Calculated properties

HSE06 hybrid DFT gives Mn2SiMoC4 (space group P3m1) a density of states within about 0.2 eV of the Fermi level of 0.200 states/eV per atom, a spin polarisation near the Fermi level of 32.62 % and a largest spin moment on one atom of 3.395 μB.
r2SCAN meta-GGA predicts that InYLa (space group P63/mmc) has a site moments (La) of 0.37 μB, a site moments (Y) of 0.20 μB and a site moments (In) of -0.07 μB.
r2SCAN and HSE06 gives AlCdGd3S7 (space group P63) an elastic constant (C11) of 101 GPa, an elastic constant (C12) of 32.5 GPa, an elastic constant (C13) of 42.9 GPa, an elastic constant (C33) of 94.2 GPa and an elastic constant (C44) of 38.0 GPa.
r2SCAN+rVV10 with HSE06 band edges gives a tellurium antisite on the aluminum site in chalcopyrite silver aluminium telluride a unpaired electrons (charge +1) of 0.00, a unpaired electrons (charge 0) of 1, a unpaired electrons (charge -1) of 0.00, a unpaired electrons (charge -2) of 1 and a unpaired electrons (charge -3) of 0.00.
r2SCAN+rVV10 predicts that KCs3S4 (space group Immm) has a mean electron effective mass of 0.69 m_e.
HSE06 hybrid DFT gives C10H6N2O4S2 (space group P21/c) a theoretical band gap of 1.82 eV.
r2SCAN+rVV10 predicts that YBr2F (space group P63/mmc) has an electron density of states mass of 1.6 m_e, an effective density of conduction states at 300 K of 5.2e+19 per cm³, a distance to the next conduction band of 0.00 eV, a hole mass of 1.2 m_e, a hole density of states mass of 1.9 m_e and an effective density of valence states at 300 K of 6.7e+19 per cm³.
r2SCAN+SOC gives holes in r-boron nitride a highest power factor over relaxation time (300 K) of 41 ×10¹⁰ W/(m K² s), a highest power factor over relaxation time (600 K) of 82 ×10¹⁰ W/(m K² s) and a highest power factor over relaxation time (900 K) of 120 ×10¹⁰ W/(m K² s).
r2SCAN+rVV10 predicts that SnCs2As2Se9 (space group P21) has a theoretical band gap of 0.90 eV. When SnCs2As2Se9 (monoclinic) is measured, the band gap is 1.45 eV.
GGA-PBEsol gives NaLi3Be2S4 (space group Cm) (at 4 GPa) a lowest optical phonon at the zone centre (negative if imaginary) of 140.4 cm⁻¹.
r2SCAN meta-GGA gives NaBS2O8 (space group P2/c) (absolute temperature 300 K) a lattice thermal conductivity (b) of 0.87 W/(m K).
HSE06 hybrid DFT gives YTlSSe (space group P-6m2) (-2.4% uniaxial strain along [0001]) a lowest optical phonon at the zone centre (negative if imaginary) of 34.59 cm⁻¹.
r2SCAN meta-GGA predicts that AgScCr2O8·2H2O (space group P-1) has a mean electron effective mass of 4.40 m_e.
r2SCAN meta-GGA predicts that LaIrCuGa5 (space group Imm2) (remark: metallic, and in good metals electrons carry most of the heat) has a bulk over shear modulus of 2.30, a longitudinal sound speed of 4.25 km/s, a transverse sound speed of 2.23 km/s, a mean sound speed of 2.49 km/s, a Debye temperature of 284 K and a minimum lattice thermal conductivity of 0.71 W/(m K).
vdW-DF-cx predicts that aluminum replacing arsenic in Ba4AsSe2 (space group Cmcm) (16.7% Al doping) has a density of states within about 0.4 eV of the Fermi level of 0.527 states/eV per atom.
r2SCAN+U gives CrNi6O8 (space group Fm-3m) (remark: the magnetic order is undecided) a largest atomic moment of 1.73 μB, a magnetisation of 0.16 T and a lead of parallel spins over the best other order of -82 meV per magnetic atom.